Computed values

r²SCAN run on CdGeN2 (No. 122) finished: density = 6.778 g/cm³, mean distance to the nearest neighbour = 1.964 Å, lattice constant a = 4.920 Å, lattice constant c = 8.624 Å, mean distance from the N site to its 4 nearest neighbours = 2.064 Å
r²SCAN run on In6P3NSb2 (No. 156) finished: density = 5.355 g/cm³, mean distance to the nearest neighbour = 2.506 Å, lattice constant a = 4.213 Å, lattice constant c = 20.96 Å, mean distance from the N site to its 4 nearest neighbours = 2.398 Å
a learned potential run on amorphous 58.2SiO2·26.2Y2O3·10.6Sc2O3·5Al2O3 finished: density = 3.740 g/cm³, number density = 75.866 atoms/nm³, mean coordination of the cations = 5.288
r2SCAN+rVV10 run on Au2PdTe6 (No. 162) finished: density = 9.22 g/cm³
r²SCAN run on InBi (P21/m) finished: density = 8.899 g/cm³, mean distance to the nearest neighbour = 3.080 Å, lattice constant a = 7.181 Å, lattice constant b = 5.558 Å, lattice constant c = 9.318 Å, β of the conventional cell = 102.9 °
r²SCAN run on Ga2Ag2Sc (No. 139) finished: density = 7.203 g/cm³, mean distance to the nearest neighbour = 2.605 Å, lattice constant a = 4.009 Å, lattice constant c = 11.48 Å, mean distance from the Sc site to its 16 nearest neighbours = 3.285 Å
r²SCAN run on MnZrSi2 (No. 71) finished: density = 5.67 g/cm³, energy above competing phases = 8 meV/atom, cohesive energy = 5.21 eV/atom, states at Fermi level = 0.36 per eV per atom
r²SCAN run on Al6Ir7Si8 (No. 229) finished: density = 9.21 g/cm³, cohesive energy = 5.79 eV/atom, states at Fermi level = 0.23 per eV per atom
HSE06 run on La8CuGa7O24 (P-1) finished: density = 7.21 g/cm³, energy above competing phases = 30 meV/atom
r2SCAN+rVV10 run on amorphous 80.4ZrO2·13.8SiO2·5.8Al2O3 (remark: a learned potential made the glass) finished: density = 4.923 g/cm³, Young's modulus = 137.522 GPa, mean coordination of the cations = 5.990, mean bond length = 2.069 Å, formation energy = -3.513 eV/atom
r²SCAN run on Th4Ca2P5 (No. 166) finished: density = 6.38 g/cm³, energy above competing phases = 23 meV/atom, cohesive energy = 5.63 eV/atom, states at Fermi level = 0.48 per eV per atom
r2SCAN+rVV10 run on AlScMgO4 (No. 160) finished: density = 3.56 g/cm³, energy above competing phases = 58 meV/atom, cohesive energy = 6.45 eV/atom
r2SCAN+rVV10 run on amorphous Si0.57Ba0.33Al0.1O1.26N0.24 (remark: a learned potential made the glass) finished: density = 3.74 g/cm³
r²SCAN run on Al15Ge16SbO48 (No. 149) finished: density = 4.28 g/cm³, energy above competing phases = 74 meV/atom, cohesive energy = 5.54 eV/atom
r2SCAN+rVV10 run on amorphous 43.9La2O3·56.1ZrO2 (remark: a learned potential made the glass) finished: density = 6.05 g/cm³
r2SCAN+rVV10 run on HgLi2SiTe4 (No. 121) finished: density = 5.22 g/cm³, energy above competing phases = 12 meV/atom, cohesive energy = 2.87 eV/atom
r²SCAN run on Tl3RuH6 (No. 166) finished: density = 8.36 g/cm³, energy above competing phases = 228 meV/atom, cohesive energy = 2.43 eV/atom, states at Fermi level = 0.19 per eV per atom
r2SCAN+rVV10 run on amorphous SiO1.634N0.244 (remark: a learned potential made the glass) finished: density = 2.38 g/cm³
r²SCAN run on TaTi2N2 (No. 12) finished: density = 8.82 g/cm³, energy above competing phases = 11 meV/atom, cohesive energy = 6.94 eV/atom, states at Fermi level = 0.42 per eV per atom
r2SCAN+rVV10 run on amorphous Ag5Si23Sb21Te51 (remark: a learned potential made the glass) finished: density = 5.191 g/cm³, Young's modulus = 22.724 GPa, mean coordination = 2.997, mean bond length = 2.696 Å, formation energy = 0.065 eV/atom
r²SCAN run on BiAg2F6 (No. 31) finished: density = 6.55 g/cm³
r2SCAN+rVV10 run on Cu2NaSe2 (No. 139) finished: density = 5.37 g/cm³, energy above competing phases = 24 meV/atom, cohesive energy = 3.49 eV/atom, states at Fermi level = 0.47 per eV per atom
r2SCAN+rVV10 run on amorphous 62.4TiO2·17.6Ga2O3·20SiO2 (remark: a learned potential made the glass) finished: density = 3.864 g/cm³, Young's modulus = 99.336 GPa, mean coordination of the cations = 4.918, mean bond length = 1.879 Å, formation energy = -2.867 eV/atom
r²SCAN run on Zr7Sr2O16 (No. 148) finished: density = 5.57 g/cm³, energy above competing phases = -5 meV/atom, cohesive energy = 7.23 eV/atom